Calculated properties

Nb<sub>2</sub>SiSe<sub>4</sub> in No. 14 by hybrid DFT (HSE06) → calculated bandgap in the monolayer limit 0.79 eV
Pt<sub>10</sub>RhIr in No. 139 by DFT (PBEsol) → lowest optical-branch frequency at the BZ center (negative for an imaginary mode) 52.64 1/cm
Sn<sub>6</sub>CaSr in No. 123 by DFT (r2SCAN) → mean Bader effective charge Q<sub>B</sub> of Sr 1.28 e, mean Bader effective charge Q<sub>B</sub> of Ca 1.33 e, mean Bader effective charge Q<sub>B</sub> of Sn -0.44 e
Ga<sub>2</sub>AuSrGe in No. 44 by DFT (r2SCAN) → cell volume per atom 21.4 Å³/atom
GaCu<sub>2</sub>BSe<sub>4</sub> in No. 82 by DFT (r2SCAN) → formation energy -0.37 eV atom⁻¹
GaIn<sub>2</sub>Ti<sub>4</sub>C<sub>2</sub> in No. 194 by DFT (r2SCAN) → formation energy -0.68 eV atom⁻¹
MnCs<sub>4</sub>As<sub>2</sub>S<sub>8</sub> in No. 2 by r2SCAN+rVV10 → Pugh's ductility index (B/G) 2.03, longitudinal acoustic velocity 2.89 km s⁻¹, transverse elastic wave velocity v<sub>t</sub> 1.57 km s⁻¹, average sound velocity 1.76 km s⁻¹, Debye temperature θ<sub>D</sub> 167 K, minimum lattice thermal conductivity 0.34 W m-1 K-1
TiTeO4 in Pnna by r2SCANh → magnetization M 0.00 Bohr magnetons per atom
defect chalcopyrite cadmium gallium selenide, electron carriers by HSE06 with spin–orbit coupling → thermoelectric power at 300 K and a carrier density of 1e+18 cm⁻³ -270 uV/K, thermoelectric power at 300 K and a carrier density of 1e+19 cm⁻³ -105 uV/K, thermoelectric power at 300 K and a carrier density of 1e+20 cm⁻³ -28 uV/K
trigonal silver dicyanamide (AgC<sub>2</sub>N<sub>3</sub>), uniaxial strain ε = +3% along [1-100] by HSE06+BSE → binding energy of the lowest Q = 0 exciton 0.712 eV, optical gap (lowest bright exciton) 3.868 eV, n(589 nm) with excitonic effects 2.095
In<sub>2</sub>Au<sub>3</sub>Pt in No. 12 by DFT (r2SCAN) → ρλ along the worst axis 17.5 ×10⁻¹⁶ Ω m²
TiGeO<sub>4</sub> in No. 65 by a learned potential, at 300 K with vibrations, on a structure that the potential relaxed and DFT didn't → vibrationally corrected equilibrium volume at 300 K (machine learning interatomic potential) 9.84 Å³/atom
GdGaO<sub>3</sub>(100)/CuAlS<sub>2</sub>(110) interface by r2SCAN+rVV10 → W<sub>sep</sub> 1.51 J m⁻², d<sub>min</sub> (film–substrate) 1.79 Å, dipole potential step across the interface -1.53 eV
Rh<sub>19</sub>Ca<sub>5</sub>P<sub>12</sub> in No. 189 by DFT (r2SCAN) → C11 282 GPa, C12 157 GPa, C13 136 GPa, C33 253 GPa, C44 84.9 GPa
Zn<sub>5</sub>TeSe<sub>4</sub> in No. 119, hydrogen in an interstitial position, at the allowed chemical potentials that minimize its formation energy by r2SCAN with HSE06 band edges → energy of formation for net charge +1 with the electron chemical potential at the VBM 1.08 eV, energy of formation for net charge -1 with the electron chemical potential at the VBM 3.58 eV
Zr<sub>2</sub>Si<sub>2</sub>SeS in No. 99 by SCAN+rVV10 (remark: doubtful) → excess enthalpy over a mechanical mixture of P4/nmm ZrSiS and P4/nmm ZrSiSe 9.095 meV/atom